Simulation summary

PBEsol predicts that trigonal FePd2Co3Ni3 [P31m] (remark: another spin order may be lower) has a total magnetic moment per formula unit of 10.62 μB.
r²SCAN gives monoclinic SrVO2(PO4) [P21/c] a total magnetic moment per formula unit of 0.00 μB.